| Formula | Symmetry | Method | Result |
|---|---|---|---|
| F6GeZn | P-31c | r2SCAN | rms displacement along one axis at 0 K (Zn) 0.043 Å; rms displacement along one axis at 0 K (Ge) 0.036 Å; rms displacement along one axis at 0 K (F) 0.060 Å |
| hexagonal Cs2F6FeNa | - | r²SCAN+U | rms displacement along one axis at 0 K (Cs) 0.046 Å; rms displacement along one axis at 0 K (Na) 0.063 Å; rms displacement along one axis at 0 K (Fe) 0.043 Å; rms displacement along one axis at 0 K (F) 0.070 Å |
| BaMg3Sn2 | C2/m | r2SCAN | rms displacement along one axis at 0 K (Ba) 0.043 Å; rms displacement along one axis at 0 K (Mg) 0.065 Å; rms displacement along one axis at 0 K (Sn) 0.042 Å |
| CuInLa | P-62m | r2SCAN | rms displacement along one axis at 0 K (La) 0.039 Å; rms displacement along one axis at 0 K (Cu) 0.051 Å; rms displacement along one axis at 0 K (In) 0.040 Å |
| BaS4Sb2 | P21/c | r²SCAN+rVV10 | rms displacement along one axis at 0 K (Ba) 0.043 Å; rms displacement along one axis at 0 K (Sb) 0.042 Å; rms displacement along one axis at 0 K (S) 0.058 Å |
| W2Co21B6 | Fm-3m | r2SCAN | rms displacement along one axis at 0 K (W) 0.028 Å; rms displacement along one axis at 0 K (Co) 0.037 Å; rms displacement along one axis at 0 K (B) 0.056 Å |
| AsInS3 | Pnma | r²SCAN+rVV10 | rms displacement along one axis at 0 K (In) 0.042 Å; rms displacement along one axis at 0 K (As) 0.049 Å; rms displacement along one axis at 0 K (S) 0.055 Å |
| AlCuMg2Se4 | I-42m | r2SCAN | rms displacement along one axis at 0 K (Cu) 0.057 Å; rms displacement along one axis at 0 K (Mg) 0.060 Å; rms displacement along one axis at 0 K (Al) 0.053 Å; rms displacement along one axis at 0 K (Se) 0.044 Å |
| YNi2Al3 | P6/mmm | r2SCAN | rms displacement along one axis at 0 K (Y) 0.039 Å; rms displacement along one axis at 0 K (Ni) 0.042 Å; rms displacement along one axis at 0 K (Al) 0.050 Å |
| LaCrSe3 | Pnma | r2SCAN | rms displacement along one axis at 0 K (La) 0.037 Å; rms displacement along one axis at 0 K (Cr) 0.042 Å; rms displacement along one axis at 0 K (Se) 0.041 Å |
| Ca3P2 | Ia-3 | r²SCAN+rVV10 | rms displacement along one axis at 0 K (Ca) 0.053 Å; rms displacement along one axis at 0 K (P) 0.055 Å |
| perovskite IrO3Sr | - | r2SCAN | rms displacement along one axis at 0 K (Sr) 0.040 Å; rms displacement along one axis at 0 K (Ir) 0.026 Å; rms displacement along one axis at 0 K (O) 0.060 Å |
| InO6RuSr2 | P21/c | r2SCAN | rms displacement along one axis at 0 K (Sr) 0.041 Å; rms displacement along one axis at 0 K (In) 0.031 Å; rms displacement along one axis at 0 K (Ru) 0.029 Å; rms displacement along one axis at 0 K (O) 0.059 Å |
| BaCuF7In | C2/c | r2SCAN | rms displacement along one axis at 0 K (Ba) 0.040 Å; rms displacement along one axis at 0 K (Cu) 0.045 Å; rms displacement along one axis at 0 K (In) 0.037 Å; rms displacement along one axis at 0 K (F) 0.068 Å |
| AsCa2 | I4/mmm | r²SCAN+rVV10 | rms displacement along one axis at 0 K (Ca) 0.056 Å; rms displacement along one axis at 0 K (As) 0.045 Å |
| O3SeY3 | R-3 | r2SCAN | rms displacement along one axis at 0 K (Y) 0.035 Å; rms displacement along one axis at 0 K (O) 0.055 Å; rms displacement along one axis at 0 K (Se) 0.039 Å |
| O9P2V2 | Pbcn | r²SCAN+U | rms displacement along one axis at 0 K (V) 0.037 Å; rms displacement along one axis at 0 K (P) 0.038 Å; rms displacement along one axis at 0 K (O) 0.057 Å |
| Ba2ScHO3 | I4mm | r2SCAN | rms displacement along one axis at 0 K (Ba) 0.037 Å; rms displacement along one axis at 0 K (Sc) 0.040 Å; rms displacement along one axis at 0 K (O) 0.063 Å; rms displacement along one axis at 0 K (H) 0.156 Å |
| AgP2 | P21/c | r2SCAN | rms displacement along one axis at 0 K (Ag) 0.048 Å; rms displacement along one axis at 0 K (P) 0.049 Å |
| Fe2HfSi2 | Pbcm | r2SCAN | rms displacement along one axis at 0 K (Hf) 0.029 Å; rms displacement along one axis at 0 K (Fe) 0.039 Å; rms displacement along one axis at 0 K (Si) 0.046 Å |
| La2O2Te | P63/mmc | r2SCAN | rms displacement along one axis at 0 K (La) 0.033 Å; rms displacement along one axis at 0 K (O) 0.061 Å; rms displacement along one axis at 0 K (Te) 0.037 Å |
| Bi3FSr5 | I4/mcm | r²SCAN+rVV10 | rms displacement along one axis at 0 K (Sr) 0.048 Å; rms displacement along one axis at 0 K (Bi) 0.037 Å; rms displacement along one axis at 0 K (F) 0.065 Å |
| MoPt2-type VPt2 | Immm | r2SCAN | rms displacement along one axis at 0 K (V) 0.041 Å; rms displacement along one axis at 0 K (Pt) 0.028 Å |
| bcc W | - | r2SCAN | rms displacement along one axis at 0 K (W) 0.025 Å |
| Cu2SSe2Si | Cmc21 | r2SCAN | rms displacement along one axis at 0 K (Cu) 0.053 Å; rms displacement along one axis at 0 K (Si) 0.049 Å; rms displacement along one axis at 0 K (Se) 0.042 Å; rms displacement along one axis at 0 K (S) 0.049 Å |
| TaW7 | P4/mmm | r2SCAN | rms displacement along one axis at 0 K (Ta) 0.025 Å; rms displacement along one axis at 0 K (W) 0.025 Å |
| Al2MoO9Sr3 | P-3m1 | r2SCAN | rms displacement along one axis at 0 K (Sr) 0.038 Å; rms displacement along one axis at 0 K (Al) 0.043 Å; rms displacement along one axis at 0 K (Mo) 0.029 Å; rms displacement along one axis at 0 K (O) 0.055 Å |
| NiO6PuSr | C2/c | r²SCAN+U | rms displacement along one axis at 0 K (Sr) 0.042 Å; rms displacement along one axis at 0 K (Ni) 0.039 Å; rms displacement along one axis at 0 K (Pu) 0.027 Å; rms displacement along one axis at 0 K (O) 0.060 Å |
| Y2CF2 | P-3m1 | r2SCAN | rms displacement along one axis at 0 K (Y) 0.035 Å; rms displacement along one axis at 0 K (C) 0.058 Å; rms displacement along one axis at 0 K (F) 0.060 Å |
| Mg2Ni9Y | R-3m | r2SCAN | rms displacement along one axis at 0 K (Y) 0.039 Å; rms displacement along one axis at 0 K (Mg) 0.056 Å; rms displacement along one axis at 0 K (Ni) 0.041 Å |
| perovskite HoO3V | - | r²SCAN+U | rms displacement along one axis at 0 K (Ho) 0.031 Å; rms displacement along one axis at 0 K (V) 0.035 Å; rms displacement along one axis at 0 K (O) 0.054 Å |
| MgNiO3 | R-3 | r²SCAN+U | rms displacement along one axis at 0 K (Mg) 0.049 Å; rms displacement along one axis at 0 K (Ni) 0.032 Å; rms displacement along one axis at 0 K (O) 0.050 Å |